{"compound": "InCa2N(021) surface", "space_group": "Cmcm", "system": "terminated by half a plane of Ca, with N beneath", "method": "r²SCAN", "tensile surface stress averaged over directions [N/m]": 0.7}